Simulation summary

1. ZrCo2Ni (space group Cmcm): DFT (r2SCAN) E above hull 90 meV/atom, cohesive energy per atom 5.15 eV per atom, N(EF) 0.67 per eV per atom, bare Sommerfeld coefficient 6.32 mJ/(mol K²), D_calc 8.36 g cm⁻³
2. ScMn6Sn4Ge2 (space group Amm2): DFT (r2SCAN) E above hull 58 meV/atom, cohesive energy per atom 3.57 eV per atom, N(EF) 0.42 per eV per atom, bare Sommerfeld coefficient 12.9 mJ/(mol K²), D_calc 7.19 g cm⁻³, formation energy E_f calculated with spin–orbit coupling (SOC) -0.166 eV per atom
3. Mg2Pt9Sb (space group P4/mmm): DFT (r2SCAN) E above hull 24 meV/atom, cohesive energy per atom 5.26 eV per atom, N(EF) 0.64 per eV per atom, bare Sommerfeld coefficient 18.0 mJ/(mol K²), D_calc 17.08 g cm⁻³, formation energy E_f calculated with spin–orbit coupling (SOC) -0.469 eV per atom
4. CrPd5Te (space group P4/mmm): DFT (r2SCAN) E above hull 18 meV/atom, cohesive energy per atom 3.97 eV per atom, N(EF) 0.68 per eV per atom, bare Sommerfeld coefficient 11.27 mJ/(mol K²), D_calc 10.01 g cm⁻³, formation energy E_f calculated with spin–orbit coupling (SOC) -0.214 eV per atom
5. Ti2Ir5Si (space group Pbam): DFT (r2SCAN) E above hull 0.0 meV/atom, cohesive energy per atom 7.12 eV per atom, N(EF) 0.27 per eV per atom, bare Sommerfeld coefficient 5.04 mJ/(mol K²), D_calc 16.07 g cm⁻³, formation energy E_f calculated with spin–orbit coupling (SOC) -0.893 eV per atom
6. ordered Zr0.5Ti0.5Cu2 (space group P4/mmm): DFT (r2SCAN) E above hull 63 meV/atom, cohesive energy per atom 4.43 eV per atom, N(EF) 0.37 per eV per atom, bare Sommerfeld coefficient 2.61 mJ/(mol K²), D_calc 7.66 g cm⁻³
7. Hf2Ti2As (space group P-3m1): PBEsol+DMFT Sommerfeld constant 10.105 mJ/(mol K²)
8. GdBe13 (space group Fm-3c): DFT (r2SCAN) E above hull 0.0 meV/atom, cohesive energy per atom 4.00 eV per atom, N(EF) 0.17 per eV per atom, bare Sommerfeld coefficient 5.7 mJ/(mol K²), D_calc 3.42 g cm⁻³ [observed: density 3.363 g/cm³ (X-ray density)]